We ran r2SCAN+DMFT on the frontier bands at 600 K on MoLiO3 (space group No. 161) (bands: r2scan, kelvin: 600) and found that its instantaneous local magnetic moment along one axis from DMFT on the frontier bands is 0.99 μB.
When Ga2SrO4 (space group No. 40) is calculated with DFT (r2SCAN) (remark: has imaginary modes; without LO-TO splitting), the highest optical phonon frequency at Γ is 787 cm-1.
We ran DFT (PBEsol) on ZnMgTe2 (space group No. 115) (-0.75% biaxial strain in the (001) plane) and found that its strain energy is 0.535 meV per atom and its ⟨σ∥⟩ (tension positive) is -0.378 GPa.
When AgAu3Al2 (space group C2/m) is calculated with DFT (r2SCAN), the density of states at the Fermi level is 0.27 per eV per atom.